Computed values

According to PBE, copper indium diselenide (Fdd2) has a unit cell volume of 813.9 Å³ and a number of atoms in the cell of 32.